DFT results

Cs2HgPb (Cmcm) by r²SCAN+rVV10 => total magnetic moment 0.00 μB/formula unit
La3NiN3 (P4/mmm) by r²SCAN => total magnetic moment 0.00 μB/formula unit
MnTe2 (Pa-3) by HSE03 (remark: doubtful: the k-mesh, or the interpolation on it, may be too coarse; other calculations of this phase find no net moment) => total magnetic moment 1.02 μB/formula unit
MgNiGeO4 (Imma) by r²SCAN => total magnetic moment 0.00 μB/formula unit
CuMg14ZnO16 (Pmmm) by r²SCAN => total magnetic moment 0.00 μB/formula unit
Suzuki-type Li6VCl8 by GGA-PBE => total magnetic moment 0.00 μB/formula unit
YCo3 (Cmcm) by r²SCAN (remark: the magnetic order is undecided) => total magnetic moment 4.45 μB/formula unit
o-SiP2 (Pnma) by r²SCAN+rVV10 => total magnetic moment 0.00 μB/formula unit
CaNi2SiO6 (Cc) by PBE+U => total magnetic moment 0.00 μB/formula unit
Ca2N (R-3m) by r²SCAN+rVV10 => total magnetic moment 0.00 μB/formula unit
AgInSiS4 (I-4) by HSE => total magnetic moment 0.00 μB/formula unit
Tl2SnF6 (Fm-3m) by r²SCAN+U => total magnetic moment 0.00 μB/formula unit
CdFeF4 (P4/mmm) by r²SCAN => total magnetic moment 0.00 μB/formula unit
Y2N (R-3m) by optB86b-vdW => total magnetic moment 0.00 μB/formula unit
TaTe7S16 (R-3m) by HSE06+D3 => total magnetic moment 0.75 μB/formula unit
SmVO3 (Pnma) by HSE (remark: other calculations of this phase find no net moment) => total magnetic moment 7.0 μB/formula unit
LaOs4B4 (P4_2/n) by GGA-PBE => total magnetic moment 0.00 μB/formula unit
KLu2FeO6 (R-3) by rev-vdW-DF2+U (remark: another spin order may be lower) => total magnetic moment 3.0 μB/formula unit
CdVCrO4 (Cmcm) by r²SCAN (remark: another spin order may be lower) => total magnetic moment 5.00 μB/formula unit
KAs4O6I (P6/mmm) by r²SCAN+rVV10 => total magnetic moment 0.00 μB/formula unit
BaGa (Cmcm) by r²SCAN+rVV10 (remark: the magnetic order is undecided) => total magnetic moment 0.43 μB/formula unit
green phase BaSm2CuO5 by r²SCAN+D3 (remark: in its own antiferromagnetic order; 4f moments left out) => total magnetic moment 0.00 μB/formula unit
VIr (Pm-3m) by GGA-PBEsol => total magnetic moment 1.59 μB/formula unit
Fe4SeTe3 (P-6m2) by GGA-PBEsol (remark: another spin order may be lower) => total magnetic moment 6.27 μB/formula unit
YBeCCl (Pmmn) by HSE06+D3 => total magnetic moment 0.00 μB/formula unit
Zn2NbVO7 (Ima2) by PBE+U => total magnetic moment 0.00 μB/formula unit
CaAu2 (Imma) by GGA-PBE => total magnetic moment 0.00 μB/formula unit
Cu2TaNb3O11 (P-1) by r²SCAN+U => total magnetic moment 0.00 μB/formula unit
C4H12Br4FeN (F-43m) by HSE06+D3 (remark: another spin order may be lower) => total magnetic moment 5.00 μB/formula unit
CeSc4GaAl4 (R-3m) by r²SCAN => total magnetic moment 0.00 μB/formula unit
CaCu4In (F-43m) by r²SCAN => total magnetic moment 0.00 μB/formula unit
Zn2Si5P4H4 (I-42d) by r²SCANh => total magnetic moment 0.00 μB/formula unit